Ti-Ir-Zn-Ga compound TiIr$_4$Zn$_2$Ga (P4/mmm)
functional: r²SCAN
average interband ε₂ between 800 and 2500 nm: 15

barium lanthanum platinum oxide BaLa$_2$PtO$_5$ (P4/mbm), T = 300 K
functional: r²SCAN
intragrain lattice thermal conductivity along a for a grain size of 100 nm: 2.1 W m-1 K-1
single-grain lattice thermal conductivity κ$_l$ (b axis, 100 nm grain): 2.1 W m-1 K-1
lattice thermal conductivity κ$_L$ of an individual 100 nm crystallite along the c axis: 2.3 W m-1 K-1

Li$_2$HfTeO$_6$ (R3)
functional: r²SCAN
bulk/shear modulus ratio: 1.35
P-wave velocity V$_P$: 6.52 km/s
speed of sound (transverse waves): 3.98 km/s
average sound velocity: 4.40 km/s
T$_D$: 596 K
glass limit of κ$_{lat}$: 1.7 W m-1 K-1

indium gallium phosphide In$_2$GaP$_3$ (I-4m2), (001) biaxial strain, ε = -1.5%
functional: r²SCAN
frequency of the lowest Γ-point optical mode (negative values denote imaginary frequencies): 66.44 1/cm
directionally averaged lattice thermal conductivity κ$_L$ at 300 K: 43.22 W m-1 K-1
basal-plane (⊥ c) lattice thermal conductivity at T = 300 K: 47.26 W m-1 K-1
orientation-averaged phonon thermal conductivity at 300 K for isotopically pure material: 44.35 W m-1 K-1

ordered Cd$_{0.75}$Zn$_{0.25}$Se$_{0.75}$Te$_{0.25}$ (Pm)
functional: LDA
calculated E$_g$: 0.41 eV

promethium(III) oxide (P-3m1)
functional: r²SCAN
splitting of the top two valence bands: 0.24 eV

Sr2CoHfO6 (P4/mmm)
functional: r2SCAN+U
density of states at the Fermi level: 0.075 per eV per atom

PtGeO$_4$ (P2/m)
functional: r2SCAN shifted to the HSE06 gap
calculated absorption threshold measured from the band-gap energy: 0.00 eV
lowest photon energy with direct absorption coefficient α$_{dir}$ ≥ 10 μm⁻¹: 1.43 eV
α$_{direct}$ at λ = 589 nm: 2.0 per μm
limiting efficiency of a 0.5-micrometre-thick solar cell based on the direct absorption spectrum: 30.4 %

Mn2SnS6 (C2/m), at 300 K
functional: r2SCAN+rVV10
median phonon MFP for thermal transport: 67 nm
v$_{median}$ of heat-carrying phonons: 3.1 km/s
κ-weighted median phonon relaxation time: 18 ps

ordered Hg$_{0.5}$Zn$_{0.5}$Se$_{0.5}$Te$_{0.5}$ (Cc)
functional: GGA-PBEsol
crystal density: 7.000 g/cm³
avg. NN distance r$_{NN}$: 2.548 Å
lattice parameter a: 8.624 Å
unit-cell edge length b: 8.621 Å
unit-cell edge length c: 7.378 Å
β (conventional cell): 125.2 °

monoclinic HfO2 (P21/c), La on Hf's site next to Si on Hf's site
functional: HSE
remark: the host may rearrange around La_Hf–Si_Hf(+2); another spin is within 0.1 eV
total magnetic moment in charge state +2: 3 μ_B

bismuth hafnium fluoride Bi$_2$HfF$_{11}$ (Ibam)
functional: r²SCAN
reflectivity at 450 nm: 4 %
reflectivity at 550 nm: 3 %
reflectivity at 633 nm: 5 %
reflectivity at 650 nm: 7 %

ordered Cd$_{0.2}$Zn$_{0.8}$S$_{0.4}$Te$_{0.6}$ (R3m), (10-10) biaxial strain, ε = +1.6%
functional: MACE-MPA-0+D3(BJ) (machine-learned potential)
strain energy: 3.346 meV per atom
⟨σ$_∥$⟩ (tension positive): 1.287 GPa

NaSr$_3$SbO$_6$ (R-3c)
functional: r²SCAN
ΔH$_f$: -2.59 eV per atom

C$_{12}$H$_{14}$Cl$_2$N$_2$OS (P-1)
functional: r2SCAN+rVV10
bulk/shear modulus ratio: 2.21
P-wave velocity V$_P$: 3.47 km/s
speed of sound (transverse waves): 1.84 km/s
average sound velocity: 2.06 km/s
T$_D$: 279 K
glass limit of κ$_{lat}$: 0.83 W m-1 K-1

yttrium boride Y$_4$B (Pmmn)
functional: r²SCAN
remark: the magnetic order is undecided
maximum atomic magnetic moment μ$_{max}$: 0.40 μ_B
volume magnetization μ$_{0M}$: 0.17 T
abs(P(E$_F$)): 0.00 %
min(E$_{non}$-FM) − E$_{FM}$: 0.0 meV per magnetic atom

Ce2FeO5 (Pnma)
functional: r2SCAN+U
principal component of the electric field gradient at the iron site: -5.08 ×10²¹ V/m²
η of the EFG at Fe: 0.04

Zr-Mo compound Zr$_5$Mo (C2/m), (30-1) surface
functional: r²SCAN
electron work function: 3.34 eV

yttrium scandium oxide Y$_3$ScO$_6$ (Ia-3), (111) surface, terminated by 3 O, with 3 O and 3 O beneath
functional: r²SCAN
calculated electronic band gap of the surface: 3.70 eV

Pt-In-Bi compound Pt$_{12}$In$_3$Bi (P4/mmm)
functional: r²SCAN
small-sphere absorption in water over the 400–700 nm range: 10 μm²/μm³
small-sphere absorption in water over the 700–1350 nm range: 2.4 μm²/μm³

La-Cu-Zn compound La$_3$CuZn$_2$ (P4/mmm)
functional: r²SCAN
⟨V$_{Bader}$⟩(La): 25.2 Å^3
⟨V$_{Bader}$⟩(Cu): 25.3 Å^3
⟨V$_{Bader}$⟩(Zn): 26.7 Å^3

SiN glass (atomic ratio Si:N = 62:38, 2.821 g/cm3)
functional: r2SCAN+rVV10
remark: a learned potential made the glass
Cahill-Pohl minimum thermal conductivity at 300 K: 1.4 W m-1 K-1
Cahill–Pohl κ$_{min}$ in the high-temperature limit: 1.9 W m-1 K-1
longitudinal elastic wave speed: 9.02 km/s
transverse sound velocity: 5.22 km/s

GaN (0001)A (P6$_3$mc) on 6H SiC (0001)B, lattice match 4
functional: r2SCAN+rVV10
work of separation W$_{sep}$: 7.22 J/m2
shortest nearest-neighbor distance across the interface: 1.88 Å

Sr2NiH6 (Cmce)
functional: r²SCAN
Ni 3d orbital occupancy per atom: 8.9
occupied Ni 3d band centre relative to the VBM: -1.64 eV
H 1s orbital occupancy per atom: 1.5
occupied H 1s band centre relative to the VBM: -3.41 eV

Y$_2$H$_2$Br$_3$Cl (P3m1)
functional: r2SCAN+rVV10
formation energy relative to the convex hull: 1 meV per atom
cohesion energy: 4.23 eV per atom
crystal density: 4.41 g/cm³

MnCu3 (I4/mmm)
functional: r²SCAN
L*: 75
a*: 4
CIELAB b*: 1
C*: 4

Mo$_3$Te$_2$Se$_4$ (P-6m2)
functional: r2SCAN+rVV10 shifted to the HSE06 gap
calculated absorption threshold measured from the band-gap energy: 0.62 eV
lowest photon energy with direct absorption coefficient α$_{dir}$ ≥ 10 μm⁻¹: 1.63 eV
α$_{direct}$ at λ = 589 nm: 25 per μm
limiting efficiency of a 0.5-micrometre-thick solar cell based on the direct absorption spectrum: 16.9 %

NiPtF6 (R-3), neutral Ni vacancy, Ni-rich
functional: r2SCAN+U
variation of the total magnetic moment: -4 μ_B

Ti$_4$GaAsN$_2$ (P-6m2)
functional: r²SCAN
As 4s orbital occupancy per atom: 1.6
arsenic 4s band centre (filled states only, Fermi level at zero): -11.87 eV
As 4p orbital occupancy per atom: 3.6
arsenic 4p band centre (filled states only, Fermi level at zero): -3.90 eV
N 2p orbital occupancy per atom: 4.1
nitrogen 2p band centre (filled states only, Fermi level at zero): -5.60 eV

glassy Co–Zr–B (78 at.% Co, 15 at.% Zr and 7 at.% B)
functional: r²SCAN
remark: a learned potential made the glass
harmonic vibrational heat capacity per unit mass at 100 K: 0.226 J/(g K)
harmonic vibrational heat capacity per unit mass at 150 K: 0.300 J/(g K)
harmonic vibrational heat capacity per unit mass at 200 K: 0.339 J/(g K)
harmonic vibrational heat capacity per unit mass at 250 K: 0.362 J/(g K)
harmonic vibrational heat capacity per unit mass at 300 K: 0.375 J/(g K)
harmonic vibrational heat capacity per unit mass at 400 K: 0.390 J/(g K)

PbTe2 (Pnnm), (100) surface, 9.2 Å film
functional: GGA-PBEsol
electron work function: 4.30 eV

Ni-Au-Sn compound Ni$_2$AuSn$_4$ (R-3m)
functional: BLYP
density of states within about 0.2 eV of the Fermi energy: 0.382 states/eV per atom